Ga5Sb3Se3 (space group Pmm2)
functional: PBEsol
unit-cell volume: 304.2 Å³
number of atoms in the cell: 11

Be3CdPo4 (space group I-42m)
functional: r2SCAN+rVV10
cell volume: 444.6 Å³
number of atoms in the cell: 16

CrN (chromium nitride) (space group I4/mmm)
functional: r2SCAN
cell volume V: 35.99 Å³
number of formula units Z: 2

Ba2Cu4Sn3Bi (space group P-4m2)
functional: HSE06
unit cell volume (Z = 1): 243.9 Å³

ZrNi2Zn (space group P6_3/mmc)
functional: r2SCAN
unit cell volume (8 atoms): 114.1 Å³

Sn5SiP6 (space group Cm)
functional: r2SCAN+D3(BJ)
unit cell volume (Z = 2): 611.5 Å³
volume per atom: 25.48 Å³

L10 NiCu
functional: WC
cell volume V (2 atoms): 21.60 Å³

PtNb2S6 (space group C2/m)
functional: r2SCAN+D3(BJ)
volume of the conventional unit cell (Z = 2): 345.7 Å³